Computed values

Formula	Symmetry	Functional	Result
CaAu2SnS4	I222	r2SCAN+rVV10	V_zz(S) -11.8 ×10²¹ V/m²; S-site field-gradient asymmetry parameter 0.80; S quadrupolar coupling magnitude 19.9 MHz; frequency of the uppermost S NQR line 10.9 MHz
C8H14CuN4O6	P21	r2SCAN+rVV10	V_zz(Cu) -8.99 ×10²¹ V/m²; Cu-site field-gradient asymmetry parameter 0.55; Cu quadrupolar coupling magnitude 47.8 MHz; frequency of the uppermost Cu NQR line 25.1 MHz
La2MgZn3In4	P-4m2	r2SCAN meta-GGA	V_zz(La) 6.46 ×10²¹ V/m²; La-site field-gradient asymmetry parameter 0.42; La quadrupolar coupling magnitude 32.2 MHz; frequency of the uppermost La NQR line 6.77 MHz; V_zz(Mg) -1.02 ×10²¹ V/m²; Mg-site field-gradient asymmetry parameter 0.00
CrSiPO	P4/nmm	r2SCAN meta-GGA	V_zz(Cr) 0.92 ×10²¹ V/m²; Cr-site field-gradient asymmetry parameter 0.28; Cr quadrupolar coupling magnitude 3.32 MHz; frequency of the uppermost Cr NQR line 1.68 MHz; V_zz(Si) -1.53 ×10²¹ V/m²; Si-site field-gradient asymmetry parameter 0.15
LaPt2Ag2	I4/mmm	r2SCAN meta-GGA	V_zz(La) 11.8 ×10²¹ V/m²; La-site field-gradient asymmetry parameter 0.00; La quadrupolar coupling magnitude 58.6 MHz; frequency of the uppermost La NQR line 12.6 MHz; V_zz(Ag) 2.36 ×10²¹ V/m²; Ag-site field-gradient asymmetry parameter 0.00
LaScZn2Al2	P-3m1	r2SCAN meta-GGA	V_zz(Al) 1.81 ×10²¹ V/m²; Al-site field-gradient asymmetry parameter 0.00; Al quadrupolar coupling magnitude 6.42 MHz; frequency of the uppermost Al NQR line 1.93 MHz
Ba4Mg3In	P4/mmm	r2SCAN meta-GGA	V_zz(In) -5.24 ×10²¹ V/m²; In-site field-gradient asymmetry parameter 0.00; In quadrupolar coupling magnitude 97.8 MHz; frequency of the uppermost In NQR line 16.3 MHz
CsRe(H3PO4)(HPO4)2	P-1	r2SCAN meta-GGA	V_zz(Cs) -3.35 ×10²¹ V/m²; Cs-site field-gradient asymmetry parameter 0.13; Cs quadrupolar coupling magnitude 0.278 MHz; frequency of the uppermost Cs NQR line 0.059 MHz; V_zz(Re) 26.4 ×10²¹ V/m²; Re-site field-gradient asymmetry parameter 0.15
C18H30Cl2O2P2PtS2	P-1	r2SCAN+rVV10	V_zz(P) 9.22 ×10²¹ V/m²; P-site field-gradient asymmetry parameter 0.88; V_zz(O) 12.4 ×10²¹ V/m²; O-site field-gradient asymmetry parameter 0.93; O quadrupolar coupling magnitude 7.68 MHz; frequency of the uppermost O NQR line 2.05 MHz
CaAgScCl6	P-31c	r2SCAN+rVV10	V_zz(Ag) 0.32 ×10²¹ V/m²; Ag-site field-gradient asymmetry parameter 0.00; V_zz(Ca) 0.95 ×10²¹ V/m²; Ca-site field-gradient asymmetry parameter 0.00; Ca quadrupolar coupling magnitude 0.937 MHz; frequency of the uppermost Ca NQR line 0.201 MHz
Pd3Cu3Zn2	Pmmm	r2SCAN meta-GGA	V_zz(Zn) 1.58 ×10²¹ V/m²; Zn-site field-gradient asymmetry parameter 0.08; Zn quadrupolar coupling magnitude 4.65 MHz; frequency of the uppermost Zn NQR line 1.39 MHz
C18H13Cl2NO2	P-1	r2SCAN+rVV10	V_zz(N) -9.00 ×10²¹ V/m²; N-site field-gradient asymmetry parameter 0.09; N quadrupolar coupling magnitude 4.45 MHz; frequency of the uppermost N NQR line 3.43 MHz
Ca3Ir3Zn	Cmcm	r2SCAN meta-GGA	V_zz(Zn) 9.88 ×10²¹ V/m²; Zn-site field-gradient asymmetry parameter 0.94; Zn quadrupolar coupling magnitude 29.2 MHz; frequency of the uppermost Zn NQR line 7.79 MHz
Ca2LuReO6	P21/c	r2SCAN meta-GGA	V_zz(Ca) -2.25 ×10²¹ V/m²; Ca-site field-gradient asymmetry parameter 0.36; Ca quadrupolar coupling magnitude 2.22 MHz; frequency of the uppermost Ca NQR line 0.470 MHz; V_zz(Lu) -10.6 ×10²¹ V/m²; Lu-site field-gradient asymmetry parameter 0.65
Mg2Ga6Ge	Immm	r2SCAN meta-GGA	V_zz(Mg) -0.31 ×10²¹ V/m²; Mg-site field-gradient asymmetry parameter 0.84; Mg quadrupolar coupling magnitude 1.47 MHz; frequency of the uppermost Mg NQR line 0.400 MHz; V_zz(Ge) -6.17 ×10²¹ V/m²; Ge-site field-gradient asymmetry parameter 0.74
Sr2SnO2Se2	C2/m	r2SCAN meta-GGA	V_zz(O) 9.75 ×10²¹ V/m²; O-site field-gradient asymmetry parameter 0.06; O quadrupolar coupling magnitude 6.03 MHz; frequency of the uppermost O NQR line 1.81 MHz; V_zz(Se) -16.6 ×10²¹ V/m²; Se-site field-gradient asymmetry parameter 0.28
SrPb2US6	R3	r2SCAN+rVV10	V_zz(Sr) 2.54 ×10²¹ V/m²; Sr-site field-gradient asymmetry parameter 0.00; Sr quadrupolar coupling magnitude 18.7 MHz; frequency of the uppermost Sr NQR line 3.12 MHz; V_zz(U) 2.34 ×10²¹ V/m²; U-site field-gradient asymmetry parameter 0.00
CaLa3In12	P4/mmm	r2SCAN meta-GGA	V_zz(Ca) -0.15 ×10²¹ V/m²; Ca-site field-gradient asymmetry parameter 0.00; Ca quadrupolar coupling magnitude 0.152 MHz; frequency of the uppermost Ca NQR line 0.033 MHz
MgCo5Zn7	Imm2	r2SCAN meta-GGA	V_zz(Mg) 0.44 ×10²¹ V/m²; Mg-site field-gradient asymmetry parameter 0.56; Mg quadrupolar coupling magnitude 2.10 MHz; frequency of the uppermost Mg NQR line 0.597 MHz
CaMgAuAl	Amm2	r2SCAN meta-GGA	V_zz(Mg) -1.14 ×10²¹ V/m²; Mg-site field-gradient asymmetry parameter 0.89; Mg quadrupolar coupling magnitude 5.49 MHz; frequency of the uppermost Mg NQR line 1.48 MHz; V_zz(Al) 1.30 ×10²¹ V/m²; Al-site field-gradient asymmetry parameter 0.63
Pd6Sn2As	P-62m	r2SCAN meta-GGA	V_zz(Sn) 12.5 ×10²¹ V/m²; Sn-site field-gradient asymmetry parameter 0.00; V_zz(As) -1.12 ×10²¹ V/m²; As-site field-gradient asymmetry parameter 0.00; As quadrupolar coupling magnitude 8.39 MHz; frequency of the uppermost As NQR line 4.20 MHz
Ti6Mn5In	Immm	r2SCAN meta-GGA	V_zz(In) 0.84 ×10²¹ V/m²; In-site field-gradient asymmetry parameter 0.30; In quadrupolar coupling magnitude 15.7 MHz; frequency of the uppermost In NQR line 2.60 MHz
MgGeF6	R-3	r2SCAN meta-GGA	V_zz(Mg) -0.133 ×10²¹ V/m²; Mg-site field-gradient asymmetry parameter 0.00; Mg quadrupolar coupling magnitude 0.640 MHz; frequency of the uppermost Mg NQR line 0.192 MHz; V_zz(Ge) -0.30 ×10²¹ V/m²; Ge-site field-gradient asymmetry parameter 0.00
NaSrCuS2	P2/c	r2SCAN meta-GGA	V_zz(S) 4.90 ×10²¹ V/m²; S-site field-gradient asymmetry parameter 0.14; S quadrupolar coupling magnitude 8.22 MHz; frequency of the uppermost S NQR line 4.12 MHz
Pd7ZnSb2Te2	I4/mmm	r2SCAN meta-GGA	V_zz(Zn) 0.21 ×10²¹ V/m²; Zn-site field-gradient asymmetry parameter 0.00; Zn quadrupolar coupling magnitude 0.632 MHz; frequency of the uppermost Zn NQR line 0.189 MHz; V_zz(Sb) -19.2 ×10²¹ V/m²; Sb-site field-gradient asymmetry parameter 0.00
LaMg5Sn2	Immm	r2SCAN meta-GGA	V_zz(La) 9.71 ×10²¹ V/m²; La-site field-gradient asymmetry parameter 0.01; La quadrupolar coupling magnitude 48.4 MHz; frequency of the uppermost La NQR line 10.4 MHz; V_zz(Sn) 6.38 ×10²¹ V/m²; Sn-site field-gradient asymmetry parameter 0.46
LaSc5	R32	r2SCAN meta-GGA	V_zz(La) 0.39 ×10²¹ V/m²; La-site field-gradient asymmetry parameter 0.00; La quadrupolar coupling magnitude 1.92 MHz; frequency of the uppermost La NQR line 0.412 MHz
Sc4As3Se	Cmmm	r2SCAN meta-GGA	V_zz(Se) -0.90 ×10²¹ V/m²; Se-site field-gradient asymmetry parameter 0.29
C16H12K2O6	P21/c	r2SCAN+rVV10	V_zz(K) 2.25 ×10²¹ V/m²; K-site field-gradient asymmetry parameter 0.34; K quadrupolar coupling magnitude 3.29 MHz; frequency of the uppermost K NQR line 1.67 MHz
La4SnTe3	I4/mmm	r2SCAN+rVV10	V_zz(Sn) -3.76 ×10²¹ V/m²; Sn-site field-gradient asymmetry parameter 0.00
CrPdP	P-62m	r2SCAN meta-GGA	V_zz(Cr) -1.19 ×10²¹ V/m²; Cr-site field-gradient asymmetry parameter 1; Cr quadrupolar coupling magnitude 4.31 MHz; frequency of the uppermost Cr NQR line 2.49 MHz
MnPdPt2	P4/mmm	r2SCAN meta-GGA	V_zz(Mn) -0.62 ×10²¹ V/m²; Mn-site field-gradient asymmetry parameter 0.00; Mn quadrupolar coupling magnitude 4.91 MHz; frequency of the uppermost Mn NQR line 1.47 MHz; Pd-site field-gradient asymmetry parameter 0.00